Simulation summary

Q: What does HLE16 give for Cs2K2HgSb2 (cesium potassium mercury antimonide) in R-3m, rhombohedral?
A: The directionally averaged hole effective mass (harmonic mean) is 1.850 m_e.

Q: What does PET-OMAD-S (machine-learned potential) give for intermetallic Mg4CuGa in I422, tetragonal?
A: The elastic stiffness c44 is 28.38 GPa, the Hill-averaged Poisson ratio is 0.315, the aggregate compressional wave velocity V_P is 4.876 km/s, the aggregate shear-wave velocity V_S is 2.535 km/s and the elastic-constant Debye temperature T_D is 318.1 K.

Task: estimate the r²SCAN result for Fe4CoSi in P4/mmm.
Answer: average Bader volume of Fe 10.9 Å^3, average Bader volume of Co 11.8 Å^3 and average Bader volume of Si 11.5 Å^3

Q: What does GW (G0W0@r²SCAN) give for GeLi2Se4Zn in I-42m, tetragonal?
A: The calculated smallest valence-to-conduction band gap at the same k-point is 2.815 eV.
In the lab, GeLi2Se4Zn (monoclinic, Pc) shows a band gap of 2.5 eV (approximate value).